Computed values

When the SrGeO3 (10-1)/Ta2O5 (111) heterojunction is calculated with r2SCAN+rVV10 with HSE06 band edges, the E_v(film) - E_v(substrate) is -0.60 eV and the E_c(film) - E_c(substrate) is -0.02 eV. We ran r2SCAN+rVV10 with HSE06 band edges on the GaAs (110)/tetragonal BaTiO3 (100) heterojunction, coincidence cell 4 and found that its E_v(film) - E_v(substrate) is 2.38 eV and its E_c(film) - E_c(substrate) is 0.400 eV. When the MgGeO3 (110)/RuAl2 (111) heterojunction is calculated with r2SCAN+rVV10 with HSE06 band edges, the E_v(film) - E_v(substrate) is -4.72 eV and the E_c(film) - E_c(substrate) is -0.728 eV. We ran r2SCAN+rVV10 with HSE06 band edges on the SrO (100)/BaGeF6 (10-10) heterojunction and found that its E_v(film) - E_v(substrate) is 4.90 eV and its E_c(film) - E_c(substrate) is 1.12 eV. We ran r2SCAN+rVV10 with HSE06 band edges on the KTaO3 (100)/tetragonal BaTiO3 (100) heterojunction and found that its E_v(film) - E_v(substrate) is -0.809 eV and its E_c(film) - E_c(substrate) is -0.664 eV. We ran r2SCAN+rVV10 with HSE06 band edges on the TiO2 (100) [P4_2/mnm]/AlSb (110) heterojunction and found that its E_v(film) - E_v(substrate) is -3.01 eV and its E_c(film) - E_c(substrate) is -1.19 eV. When the BaTe (100)/YN (100) heterojunction is calculated with r2SCAN+rVV10 with HSE06 band edges, the E_v(film) - E_v(substrate) is -0.526 eV and the E_c(film) - E_c(substrate) is 0.453 eV. We ran r2SCAN+rVV10 with HSE06 band edges on P-3m1 CaCd2Sb2(0001) on Pm-3m SrTiO3(100) and found that its E_v(film) - E_v(substrate) is 2.76 eV and its E_c(film) - E_c(substrate) is 0.00420 eV. When the ZnSe (100)/BaO (100) heterojunction is calculated with r2SCAN+rVV10 with HSE06 band edges, the E_v(film) - E_v(substrate) is 0.890 eV and the E_c(film) - E_c(substrate) is 0.00461 eV. When the InGaP2 (112) [zincblende (110)]/AlP (110) heterojunction is calculated with r2SCAN+rVV10 with dielectric-dependent hybrid r2SCAN band edges (remark: not checked against measurements), the E_v(film) - E_v(substrate) is 0.80 eV and the E_c(film) - E_c(substrate) is 0.15 eV. When the BaPdS2 (110)/ZnO (0001)A heterojunction is calculated with r2SCAN+rVV10 with HSE06 band edges, the E_v(film) - E_v(substrate) is 1.69 eV and the E_c(film) - E_c(substrate) is 0.375 eV. We ran r2SCAN+rVV10 with HSE06 band edges on the rhombohedral Ga2O3 (0001)/tetragonal HfO2 (001) heterojunction and found that its E_v(film) - E_v(substrate) is 0.96 eV and its E_c(film) - E_c(substrate) is -0.71 eV. In the lab, the interface of Ga2O3 with HfO2 shows a conduction band offset of 1.3 eV (HfO2's edge is the higher, ALD film on (-201) Ga2O3, Fowler-Nordheim tunnelling). In the lab, the interface of HfO2 with Ga2O3 shows a valence band offset of 0.5 eV (HfO2's edge is the higher, single crystal, HfO2 by ALD, XPS Kraut method). When the cubic CdSe (100)/InGaSb2 (001) [zincblende (100)] heterojunction, coincidence cell 4 is calculated with r2SCAN+rVV10 with dielectric-dependent hybrid r2SCAN band edges (remark: not checked against measurements), the E_v(film) - E_v(substrate) is -1.39 eV and the E_c(film) - E_c(substrate) is 0.31 eV. When the Bi2S3 (100)/tetragonal BaTiO3 (110) heterojunction is calculated with r2SCAN+rVV10 with HSE06 band edges, the E_v(film) - E_v(substrate) is 0.99 eV. When the La2O2Se (01-11)/LaBr3 (10-11) heterojunction is calculated with r2SCAN+rVV10 with HSE06 band edges, the E_v(film) - E_v(substrate) is 1.76 eV and the E_c(film) - E_c(substrate) is 0.62 eV. When the In2Si2O7 (010)/SrCuAs (0001) heterojunction is calculated with r2SCAN+rVV10 with HSE06 band edges, the E_v(film) - E_v(substrate) is -2.65 eV and the E_c(film) - E_c(substrate) is 1.61 eV. When the AlInAs2 (100) [zincblende (110)]/CuAlTe2 (110) heterojunction is calculated with r2SCAN+rVV10 with HSE06 band edges (remark: not checked against measurements), the E_v(film) - E_v(substrate) is -0.13 eV and the E_c(film) - E_c(substrate) is -0.84 eV. When the ZnTe (100)/CuInTe2 (001) heterojunction, coincidence cell 2 is calculated with r2SCAN+rVV10 with HSE06 band edges, the E_v(film) - E_v(substrate) is -0.449 eV and the E_c(film) - E_c(substrate) is 0.754 eV. When the CaMg2N2 (0001)/c-BN (110) heterojunction is calculated with r2SCAN+rVV10 with HSE06 band edges, the E_v(film) - E_v(substrate) is 2.58 eV and the E_c(film) - E_c(substrate) is 0.09 eV. We ran r2SCAN+rVV10 with HSE06 band edges on F-43m GaN(110) on F-43m InAs(110), fit 3 and found that its E_v(film) - E_v(substrate) is -1.15 eV and its E_c(film) - E_c(substrate) is 1.56 eV. We ran r2SCAN+rVV10 with HSE06 band edges on the ZnAl2Te4 (100)/K2MgH4 (001) heterojunction and found that its E_v(film) - E_v(substrate) is -1.33 eV and its E_c(film) - E_c(substrate) is -3.73 eV. When Fm-3m NaCl(100) on P213 ZrOS(100) is calculated with r2SCAN+rVV10 with HSE06 band edges, the E_v(film) - E_v(substrate) is -2.51 eV and the E_c(film) - E_c(substrate) is 0.694 eV. When the In4Se3 (010)/Cs2O (10-14) heterojunction is calculated with r2SCAN+rVV10 with HSE06 band edges, the E_v(film) - E_v(substrate) is 0.0860 eV and the E_c(film) - E_c(substrate) is -1.56 eV. When I-42d AgInS2(101) on R3m InSe(0001) is calculated with r2SCAN+rVV10 with HSE06 band edges, the E_v(film) - E_v(substrate) is -0.370 eV and the E_c(film) - E_c(substrate) is -0.0404 eV.